* loellingite iron diarsenide: DFT (PBE) volume of the conventional unit cell 91.78 Å³, number of atoms in the cell 6, volume per atom 15.30 Å³
* L10 PdCo: DFT (r2SCAN) cell volume 26.24 Å³, number of atoms in the cell 2
* hexagonal Au₄ThCs (space group P6/mmm, No. 191): DFT (r2SCAN) cell volume 175.0 Å³, number of atoms in the cell 6
* HfWO4 (space group Cmmm): BLYP conventional cell volume (12 atoms) 150.2 Å³, volume per atom 12.51 Å³
* hexagonal NiMoGe (space group P6̄m2, No. 187): SevenNet-0 (machine-learned potential) cell volume V 41.62 Å³, number of atoms in the cell 3
* cubic Zn₂P (space group Fm3̄m, No. 225): PET-OMat-S (machine-learned potential) cell volume V 209.9 Å³, number of atoms in the cell 12
* trigonal GaInSSe (space group P3m1, No. 156): r2SCAN+D3(BJ) unit cell volume 101.5 Å³, number of formula units Z 1
* hexagonal AlZn (space group P6₃/mmc, No. 194): DFT (r2SCAN) volume of the unit cell (12 atoms) 182.6 Å³
* hexagonal Zn₃Ni₂IrLa₃ (space group P6̄2m, No. 189): DFT (PBEsol) unit cell volume 175.5 Å³, number of atoms in the cell 9
* orthorhombic Ni₂CoSi₆ (space group Cmmm, No. 65): DFT (LDA) conventional cell volume (Z = 4) 450.9 Å³
* rhombohedral K₂RbAsCl₆ (space group R3, No. 146): r2SCAN+rVV10 cell volume (hexagonal axes, Z = 3) 942.6 Å³, volume per atom 31.42 Å³
* triclinic ReTlLi₂Cl₈ (space group P1̄, No. 2): r2SCAN+rVV10 unit-cell volume 286.6 Å³, number of atoms in the cell 12, volume per atom 23.88 Å³
* monoclinic Rb₄TeI₇ (space group C2/m, No. 12): r2SCAN+rVV10 volume of the conventional unit cell (Z = 2) 1152 Å³
* Zn2SnGeO6 (space group R3): rigid-ion Morse (force field) unit cell volume (hexagonal axes) 313.5 Å³, number of atoms in the cell 30
* SrMgIrGe2 (space group I-4m2): DFT (r2SCAN) conventional cell volume 201.9 Å³, number of formula units Z 2
* Cu5Zn4In (space group P4/mmm): DFT (PBEsol) unit cell volume 131.1 Å³, number of formula units Z 1
* orthorhombic tribromofluoromethane (space group Pnma, No. 62): rVV10 volume of the unit cell 502.1 Å³, number of atoms in the cell 20
* monoclinic Al₂B₂P₂O₁₁ (space group C2, No. 5): DFT (r2SCAN) cell volume (34 atoms) 584.1 Å³
* trigonal SnSi₁₁ (space group P3m1, No. 156): MACE-MPA-0 (machine-learned potential) volume of the conventional unit cell (Z = 1) 259.8 Å³, volume per atom 21.65 Å³
* hexagonal CuNa₂As (space group P6₃/mmc, No. 194): DFT (r2SCAN) conventional cell volume 156.9 Å³, number of formula units Z 2, volume per atom 19.61 Å³
* ilmenite-type ZnSiO3 (space group R-3): WC cell volume V (hexagonal axes) 271.1 Å³, number of formula units Z 6, volume per atom 9.037 Å³
* tetragonal MoHfN (space group P4/nmm, No. 129): hybrid DFT (HSE06) cell volume V 78.27 Å³, number of formula units Z 2
* monoclinic antimony monoiodide (space group C2/m, No. 12): optB86b-vdW conventional cell volume (Z = 8) 607.2 Å³
* orthorhombic Sc₃S₂N (space group Immm, No. 71): DFT (PBE) cell volume (Z = 2) 188.4 Å³
* monoclinic BGSe (space group Pc, No. 7): RPBE unit-cell volume (24 atoms) 712.6 Å³
* Sn3Ge7 (space group R3m): GFN1-xTB (tight binding) volume of the conventional unit cell (hexagonal axes) 798.8 Å³, number of formula units Z 3
* RbLiHPO3 (space group C2): r2SCAN+rVV10 unit cell volume (28 atoms) 377.4 Å³
* orthorhombic LiPdSr₂As₂ (space group Amm2, No. 38): PET-OMat-S (machine-learned potential) volume of the conventional unit cell (Z = 2) 288.7 Å³, volume per atom 24.06 Å³
* tetragonal TaHf₃C₄ (space group P4/mmm, No. 123): hybrid DFT (HSE06) unit cell volume 96.54 Å³, number of formula units Z 1
* Li4Ca3Si2N6 (space group P-1): DFT (r2SCAN) volume of the unit cell (Z = 1) 166.2 Å³
* ThPdSn (space group F-43m): r2SCAN+rVV10 volume of the unit cell (Z = 4) 309.0 Å³, volume per atom 25.75 Å³
* VMo (space group Pm-3m): DFT (PBEsol) cell volume 28.00 Å³, number of atoms in the cell 2, volume per atom 14.00 Å³